Calculated properties

Ga2MoTa3C2 (#156) by MACE-MPA-0 (machine-learned potential) → frequency of the lowest Γ-point optical mode (negative values denote imaginary frequencies) 60.35 1/cm
SnNi4SiO8 (#216), at 8 GPa by GGA-PBEsol → frequency of the lowest Γ-point optical mode (negative values denote imaginary frequencies) 140.1 1/cm
Ti2HfS4Se2 (#164) by r²SCAN+D3(BJ) → frequency of the lowest Γ-point optical mode (negative values denote imaginary frequencies) 23.20 1/cm
TiZr3O8 (#215), +1.6% biaxial strain in the (001) plane, other dimensions held by GGA-PBEsol → frequency of the lowest Γ-point optical mode (negative values denote imaginary frequencies) 116.5 1/cm, relative permittivity εr (electronic contribution, averaged over directions) 5.854, isotropically averaged refractive index n(λ → ∞) 2.419, optical anisotropy Δn (ne − no) 0.005
delafossite InAgO2, -3% uniaxial strain along [11-20] by PET-OMat-S+D3(BJ) (machine-learned potential) → frequency of the lowest Γ-point optical mode (negative values denote imaginary frequencies) 76.01 1/cm
Pb3O4 (#55) by r2SCAN meta-GGA → frequency of the lowest Γ-point optical mode (negative values denote imaginary frequencies) 31.53 1/cm, relative permittivity εr (electronic contribution, averaged over directions) 5.906, isotropically averaged refractive index n(λ → ∞) 2.430 [experiment: Pb3O4 (phase not stated): refractive index 2.42 (powder, at 589 nm, pigment)]
ErRbK2I6 (#146) by GGA-PBEsol → frequency of the lowest Γ-point optical mode (negative values denote imaginary frequencies) 24.04 1/cm
Rb3TeO3F3 (R3) by GGA-PBEsol → frequency of the lowest Γ-point optical mode (negative values denote imaginary frequencies) 48.82 1/cm, relative permittivity εr (electronic contribution, averaged over directions) 2.543, isotropically averaged refractive index n(λ → ∞) 1.595, optical anisotropy Δn (ne − no) -0.016
Ru3Ti (#194), on the lattice of MoRu3 by MACE-MPA-0 (machine-learned potential) → frequency of the lowest Γ-point optical mode (negative values denote imaginary frequencies) 41.09 1/cm
Mo5Lu (#123), -0.5% uniaxial strain along [100] by PET-OMAD-S (machine-learned potential) → frequency of the lowest Γ-point optical mode (negative values denote imaginary frequencies) 75.92 1/cm
NiCo2W (#123) by MACE-MPA-0 (machine-learned potential) → frequency of the lowest Γ-point optical mode (negative values denote imaginary frequencies) 131.5 1/cm
CoCuAl2 (P4/mmm) by PET-OMat-S (machine-learned potential) → frequency of the lowest Γ-point optical mode (negative values denote imaginary frequencies) 100.9 1/cm
Nb5Ta (#65) by PET-OMat-S (machine-learned potential) → frequency of the lowest Γ-point optical mode (negative values denote imaginary frequencies) 108.0 1/cm
ZnAgCuSiSTe3 (#1), +1.6% biaxial strain in the (001) plane, other dimensions held by HSE06 hybrid DFT → frequency of the lowest Γ-point optical mode (negative values denote imaginary frequencies) 49.12 1/cm
full-Heusler GaMnCo2, +3% uniaxial strain along [111] by PET-OMat-S (machine-learned potential) → frequency of the lowest Γ-point optical mode (negative values denote imaginary frequencies) 203.0 1/cm
MgAl2Se4 (I-42m) by DFT-LDA → frequency of the lowest Γ-point optical mode (negative values denote imaginary frequencies) 86.09 1/cm, relative permittivity εr (electronic contribution, averaged over directions) 5.882, isotropically averaged refractive index n(λ → ∞) 2.425, optical anisotropy Δn (ne − no) -0.079
AgCuTe4O10 (#2) by rVV10 → frequency of the lowest Γ-point optical mode (negative values denote imaginary frequencies) 58.94 1/cm
TiGeO4 (#119), -2.4% biaxial strain in the (110) plane by GGA-PBEsol → frequency of the lowest Γ-point optical mode (negative values denote imaginary frequencies) 177.5 1/cm, relative permittivity εr (electronic contribution, averaged over directions) 5.317, isotropically averaged refractive index n(λ → ∞) 2.306
Pt2IBr3 (#1), -2% biaxial strain in the (001) plane by r2SCAN meta-GGA → frequency of the lowest Γ-point optical mode (negative values denote imaginary frequencies) 31.56 1/cm, relative permittivity εr (electronic contribution, averaged over directions) 6.418, isotropically averaged refractive index n(λ → ∞) 2.533
CuAuZnGeTe4 (I-4) by PET-MAD-S 1.6 (machine-learned potential) → frequency of the lowest Γ-point optical mode (negative values denote imaginary frequencies) 30.13 1/cm
PdCo2Mn (#99), at 9 GPa by r2SCAN meta-GGA → frequency of the lowest Γ-point optical mode (negative values denote imaginary frequencies) 128.4 1/cm
MAX-phase GaNb2C by PET-MAD-S 1.6 (machine-learned potential) → frequency of the lowest Γ-point optical mode (negative values denote imaginary frequencies) 77.85 1/cm
Mg2STe (#156), -3% uniaxial strain along [0001], other dimensions held by HSE06 hybrid DFT → frequency of the lowest Γ-point optical mode (negative values denote imaginary frequencies) 30.26 1/cm
Y3Sc2InN6 (C2/m) by GGA-PBEsol → frequency of the lowest Γ-point optical mode (negative values denote imaginary frequencies) -48.93 1/cm
AuLiCl2 (#122), on the lattice of LiAgCl2 by r2SCAN meta-GGA → frequency of the lowest Γ-point optical mode (negative values denote imaginary frequencies) -78.98 1/cm, relative permittivity εr (electronic contribution, averaged over directions) 3.538, isotropically averaged refractive index n(λ → ∞) 1.881
YAsO3 (#160) by GGA-PBEsol → frequency of the lowest Γ-point optical mode (negative values denote imaginary frequencies) 131.7 1/cm, relative permittivity εr (electronic contribution, averaged over directions) 3.474, orientation-averaged phonon thermal conductivity at room temperature 6.237 W/(m·K), in-plane (⊥ c) lattice thermal conductivity at room temperature 6.775 W/(m·K), isotropic average of the lattice thermal conductivity tensor at room temperature in the absence of isotopic disorder 6.239 W/(m·K), isotropically averaged refractive index n(λ → ∞) 1.864
HgF (#139), at 4 GPa by r²SCAN+D3(BJ) → frequency of the lowest Γ-point optical mode (negative values denote imaginary frequencies) 44.90 1/cm
α-Ti (P63/mmc) by MACE-MPA-0 (machine-learned potential) → frequency of the lowest Γ-point optical mode (negative values denote imaginary frequencies) 111.3 1/cm
Tl2BaAs2 (#166) by r2SCAN meta-GGA → frequency of the lowest Γ-point optical mode (negative values denote imaginary frequencies) 34.93 1/cm
Al2Ca3Te6 (#146) by MACE-MPA-0 (machine-learned potential) → frequency of the lowest Γ-point optical mode (negative values denote imaginary frequencies) 32.39 1/cm
HfNb8 (#139) by GFN1-xTB (tight binding) → frequency of the lowest Γ-point optical mode (negative values denote imaginary frequencies) 53.90 1/cm
2H-GaAs, -3% biaxial strain in the (11-20) plane by r2SCAN meta-GGA → frequency of the lowest Γ-point optical mode (negative values denote imaginary frequencies) 53.31 1/cm